Computed values

With DFT (r2SCAN), we obtain for RbScCr2O8 in Pnma an electron band mass of 4.40 mₑ.